Compound & Symmetry & Method & Position of the reflectivity dip [nm] & Reflectivity at the dip [%] \\
\hline
Sr2La3Si7 & P-62m & DFT (r2SCAN) & 420 & 38 \\